crystal  symmetry  method  V_avg (vs. Li, lower cutoff 1.5 V) [V]  Li storage capacity down to 1.5 V [mAh/g]  volumetric change when discharged against lithium to a 1.5 V cut-off [%]  share of the capacity that could be charge-compensated by complete reduction of bismuth [%]
CaBiO5P  P21/c  r²SCAN+rVV10  2.31  223  26  100